Computed values

## hexagonal rubidium vanadium fluoride RbV₃F₉ in P6/mmm
r2SCAN+U results
light transmittance τv of a 10 nm layer: 100 %
hyperbolic bandwidth: 0.46 eV
average interband dielectric loss factor ε″ over the 800–2500 nm band: 0.37

## hexagonal intermetallic La₂ScZn₃ in P6₃/mmc
r²SCAN results
light transmittance τv of a 10 nm layer: 21 %
hyperbolic bandwidth: 0.00 eV
average interband dielectric loss factor ε″ over the 800–2500 nm band: 55

## hexagonal scandium titanium carbide ScTiC₂ in P6₃/mmc
r²SCAN results
light transmittance τv of a 10 nm layer: 35 %
hyperbolic bandwidth: 0.00 eV
average interband dielectric loss factor ε″ over the 800–2500 nm band: 7.0

## tetragonal barium tantalum oxide Ba₂Ta₅O₉ in P4/mmm
r²SCAN results
light transmittance τv of a 10 nm layer: 55 %
hyperbolic bandwidth: 0.55 eV
average interband dielectric loss factor ε″ over the 800–2500 nm band: 7.3